DFT results

Compound  Symmetry  Method  Elastic stiffness C46 [GPa]
PtMg3Sr  P21/m  DFT-r2SCAN  7.4